Calculated properties

Crystal	Symmetry	Method	Remark	Pugh's ratio B/G	v$_l$ [km/s]	Shear wave velocity [km/s]	Debye-averaged speed of sound [km/s]	Debye temp. [K]	Minimal lattice thermal conductivity (k$_{min}$) [W m-1 K-1]
FeIr2	I4/mmm	DFT (r2SCAN)	metallic, and in good metals electrons carry most of the heat	1.78	5.20	2.95	3.28	409	1.1
Ta2Nb3Al	Cmmm	DFT (r2SCAN)	metallic, and in good metals electrons carry most of the heat	3.52	4.81	2.19	2.46	282	0.75
CaTi2O4	Cmcm	r²SCAN+U	-	1.80	8.46	4.77	5.31	710	2.0
PtGaAl	F$\bar{4}$3m	DFT (r2SCAN)	metallic, and in good metals electrons carry most of the heat	4.23	4.45	1.89	2.13	246	0.69
Sc$_2$ZrMoO$_8$	Cmmm	DFT (r2SCAN)	-	2.12	8.24	4.43	4.95	643	1.8
TiW2Mn	P4/nmm	DFT (r2SCAN)	metallic, and in good metals electrons carry most of the heat	2.54	5.37	2.72	3.05	373	1.0
ordered Cu$_2$Ga$_{0.5}$Al$_{0.5}$	C2/m	DFT (r2SCAN)	metallic, and in good metals electrons carry most of the heat	3.28	5.09	2.37	2.67	343	1.0
Ag$_2$ZnF$_8$	P4/mcc	DFT (r2SCAN)	-	1.77	3.93	2.23	2.48	311	0.83
SrTb2O4	Pnma	DFT (r2SCAN)	-	1.76	5.23	2.97	3.30	401	1.0
LiCd2AlTe4	I-4	r²SCAN+rVV10	-	2.61	3.34	1.68	1.89	178	0.37
CaMoF$_5$	C2/c	r²SCAN+U	-	2.75	5.65	2.80	3.14	372	0.99
K$_2$Ag$_2$ThTe$_4$	C2/m	r²SCAN+rVV10	-	1.95	2.88	1.59	1.77	166	0.33